[r2SCAN] LaCo3Ga2 (P6/mmm), (0001) face, outermost layer LaCo9, subsurface La2Ga6 and, on the other side, outermost layer La2Ga6, subsurface LaCo9: γ_avg = 1.56 J m⁻², average isotropic surface stress (positive = tensile) = 2.2 N/m
[r2SCAN] Zr5AgSn3 (P63/mcm): NN Zr–Ag separation = 2.89 Å, NN Zr–Sn separation = 2.96 Å, closest Zr–Zr contact distance = 2.96 Å
[mBEEF] ZnTa2O6 (C2), +1.2% biaxial strain in the (001) plane: computed band gap = 4.2 eV [experiment: unstrained ZnTa2O6 (Pbcn): band gap = 4.36 eV]
[PBEsol+DMFT] LiCrSe2 (P-3m1): largest long-lived d-shell local moment in the paramagnetic state = 3.204 μ_B, instantaneous d-shell moment (maximum over sites) = 3.404 μ_B
[r2SCAN+rVV10] CsCdIBr2 (P21/m): hole effective mass along b = 3.7 m₀, m_h* (⊥ ab plane) = 4.4 m₀, m_h* (∥ a) = 5.7 m₀
[r2SCAN] (NixRh1−x)2Si (x = 0.25) (Pnma), disordered solid solution: volume per atom = 13 Å³/atom
[HSE06 with spin–orbit coupling] ordered CdSiAs0.5P1.5 (C2), hole-type charge carriers: maximum power factor divided by relaxation time at 300 K with a Seebeck coefficient magnitude of at least 100 μV/K = 17 ×10¹⁰ W/(m K² s)
[HSE06] CeAgI6 (P-1): computed E_g^dir = 0.52 eV